Computed values

ordered BaTe0.5S0.5 in R-3m, calculated at 300 K
functional: r2SCAN+rVV10
frequency at 50% cumulative lattice thermal conductivity: 45 1/cm
frequency at 90% cumulative lattice thermal conductivity: 86 1/cm

HfSiS (001) contact on LaVO4 (001)
functional: r2SCAN+rVV10 with HSE06 band edges
remark: this method failed a lab check: a barrier's change between two metals on one substrate
n-type Schottky barrier height: 0.764 eV
p-type Schottky barrier height: 4.35 eV

(Ti0.25V0.75)2AlC in P63/mmc, randomly substituted solid solution
functional: r²SCAN
average first-neighbour Ti–C interatomic distance: 2.08 Å
average first-neighbour V–C interatomic distance: 2.02 Å

RhSn2 in I4/mcm
functional: r²SCAN
E_form: -0.36 eV atom⁻¹